[PBE+U] SnTi2O6 in No. 21: conventional cell volume (18 atoms) = 391.1 Å³
[DFT (r2SCAN)] Ni5Mg in No. 65 (remark: doubtful): volume of the conventional unit cell (Z = 2) = 135.9 Å³
[DFT (r2SCAN)] Mn7C3 in No. 62: unit cell volume = 409.2 Å³, number of formula units Z = 4
[MACE-MPA-0 (machine-learned potential)] Rb2ClI in No. 166: unit cell volume (hexagonal axes) = 524.0 Å³, number of formula units Z = 3, volume per atom = 43.67 Å³